Calculated properties

| Crystal | Space group | System | Functional | Remark | Result |
|---|---|---|---|---|---|
| strontium gallium tantalate | No. 87 | gallium-on-tantalum antisite defect | r2SCAN with HSE06 band edges | - | unpaired-electron count n_unp at a net charge of 0 2; unpaired-electron count n_unp at a net charge of -1 1; unpaired-electron count n_unp at a net charge of -2 0.00 |
| WTiN | No. 109 | (110) surface, 8.9 Å thick film | LDA | doubtful: it includes the strain energy of another functional's geometry | surface energy γ 3.32 J/m^2 |
| Pd5Ge2 | No. 15 | - | r²SCAN | - | mean formation energy of a set of vacancies 0.88 eV |
| Mg3Pd2Ag3 | P-62m | (10-10) surface, 12.6 Å film | r²SCAN | - | density of states within about 0.2 eV of the Fermi energy 0.306 states/eV per atom |
| SrMgIr2Ga2 | P-3m1 | - | r²SCAN | metallic, and in good metals electrons carry most of the heat | B/G ratio 1.96; longitudinal speed of sound 4.07 km/s; shear-wave speed cs 2.24 km/s; vm 2.50 km/s; T_Debye 276 K; theoretical minimum κL 0.65 W m-1 K-1 |
| Os7Lu4Ge6 | No. 229 | - | r²SCAN | - | logarithmic derivative of the magnetic moment with respect to volume 12.5; bulk modulus (K) 189 GPa |
| CdScO5As | No. 15 | - | r2SCAN+SOC | - | band gap Eg including spin-orbit coupling (r2SCAN) 2.73 eV |
| C10H18P2Pb | C2/c | - | r2SCAN+rVV10 | - | E above hull 129 meV/atom; cohesive energy per atom 4.23 eV/atom; calculated density 2.25 g cm⁻³; formation energy E_f calculated with spin–orbit coupling (SOC) -0.058 eV/atom |
| In4Pd2LaSr | No. 38 | - | r²SCAN | - | electron occupation of the 5s subshell per indium atom 1.2; centroid of the occupied In 5s PDOS (EF = 0) -5.75 eV; electron occupation of the 5p subshell per indium atom 2.2; centroid of the occupied In 5p PDOS (EF = 0) -2.56 eV |
| C13H10FNO4S | No. 7 | - | r2SCAN+rVV10 | - | E above hull 367 meV/atom; cohesive energy per atom 5.01 eV/atom; calculated density 1.66 g cm⁻³ |
| Pnma SrHfO3(010) on I-4 ZnAl2Te4(100) | - | - | r2SCAN+rVV10 | - | ideal work of separation (W_sep) 0.27 J/m^2; minimum distance across the interface d_min 2.82 angstrom; interface dipole 0.04 eV |
| AgNi2VS4 | P-42m | - | r²SCAN | - | B/G ratio 2.91; longitudinal speed of sound 3.81 km/s; shear-wave speed cs 1.85 km/s; vm 2.08 km/s; T_Debye 225 K; theoretical minimum κL 0.55 W m-1 K-1 |